- AuIrTi (Cmcm, #63): DFT-r2SCAN R at λ = 450 nm 56 %, R at λ = 550 nm 57 %, R at λ = 633 nm 57 %, R at λ = 650 nm 57 %
- BaCaC₂O₆ (P321, #150), H in an interstitial position, defect formation energy minimized over growth conditions: r²SCAN with HSE06 band edges ΔE_f(q = +1) with the Fermi energy at the VBM -1.12 eV, ΔE_f(q = -1) with the Fermi energy at the VBM 5.73 eV
- Ba2FeNbO6 (Fm-3m), at 600 K: r²SCAN+U median mean free path of heat-carrying phonons 4.9 nm, median group velocity of heat-carrying phonons 3.1 km s⁻¹, median heat-carrier lifetime 2.3 ps
- Sc₈PTe₃Se₃ (R3̄m, #166): DFT-r2SCAN ħω_p (intraband, unscreened) 2.21 eV, minimum Drude plasma frequency over polarization directions 1.47 eV, lowest plasmon excitation energy 17.02 eV, −ε_1/ε_2 at 633 nm 0.26, absorptance averaged over the solar spectrum in the opaque limit 53 %, visible light transmission (VLT) through a 10 nm film 54 %
- Sn₂Mn₆ScGe₄ (P6/mmm, #191), 119Sn Mössbauer spectroscopy: DFT-r2SCAN Sn Mössbauer shift δ (w.r.t. CaSnO₃ or SnO₂) 1.87 mm/s, Mössbauer quadrupole splitting of tin 1.94 mm/s, V_zz at the Sn nucleus -23.4 ×10²¹ V/m², EFG asymmetry parameter η at the Sn site 0.00
- amorphous Ti38Hf31Si25Ta6 oxide: r²SCAN+rVV10 (remark: a learned potential made the glass) ρ 5.480 g/cc, Young's modulus E 106.436 GPa, average coordination number of the cations 5.366, avg. bond length 1.935 Å, energy of formation ΔE_f -3.299 eV per atom
- Sc₅YN₆ (C2/m, #12): DFT-r2SCAN mean atomic volume 11.9 Å³/atom
- BiRh2O6 (Pnnm), (103) surface: DFT-r2SCAN WF 5.74 eV
- Ni₂Co₄Ir (R3m, #160), -3% biaxial strain in (0001), no Poisson relaxation: DFT-r2SCAN N(E) within ~0.2 eV of E_F 0.862 states/eV per atom, spin polarization ratio near the Fermi energy -55.24 %, max. atomic spin moment m_s 1.883 μ_B, energy relative to the unstrained structure 43.10 meV per atom, avg. in-plane stress (+ = tension) -21.25 GPa
- CdMoO₆P (P2₁/c, #14): r²SCAN+U electron mass parallel to the a-axis 18 m0, electron effective mass along the b axis 50 m0
- non-crystalline (SiO₂)₀.₆₆₇(B₂O₃)₀.₁₄₇(Y₂O₃)₀.₁₂(Al₂O₃)₀.₀₆₇: r²SCAN+rVV10 (remark: a learned potential made the glass) Born effective charge averaged over Al atoms 2.69 e, Born effective charge averaged over B atoms 2.22 e, Born effective charge averaged over O atoms -1.72 e, Born effective charge averaged over Si atoms 3.24 e, Born effective charge averaged over Y atoms 3.54 e
- Ga₆La₂Sr (P6/mmm, #191): DFT-r2SCAN 4p-projected electron count per Ga site in the occupied bands 2.3, band center ε_4p − E_F of occupied Ga states -2.21 eV
- In₂Ca₃Si₄ (C2/m, #12): DFT-r2SCAN mean atomic volume 23.3 Å³/atom
- interface of LaScO₃ with Sr₀.₅Pb₀.₅Sn₀.₇₅Ge₀.₂₅O₃, coherently strained to (001)-oriented PbHf₀.₂₅Sn₀.₇₅O₃: a dielectric-dependent hybrid with spin–orbit coupling (remark: this method failed a lab check: barrier for electrons) E_c(Sr₀.₅Pb₀.₅Sn₀.₇₅Ge₀.₂₅O₃) - E_c(LaScO₃) -2.910 eV
- HfLiRbS₃ (Cmcm, #63), vacant S site, 8f site at (0, 0.38, 0.54), most favorable growth conditions for the defect: r²SCAN with HSE06 band edges (remark: further charges may be stable) formation energy with the Fermi level at midgap 0.02 eV
- CaPd2Al4 (P42/mnm): DFT-r2SCAN ω_p 4.65 eV, root-mean-square Fermi velocity 5.58 ×10⁵ m/s, resistivity–mean free path product (ρλ) 15.0 ×10⁻¹⁶ Ω m², lowest plasma frequency ω_p 4.56 eV, ħω_p (max) 4.81 eV, ρλ product along the best axis 14.9 ×10⁻¹⁶ Ω m²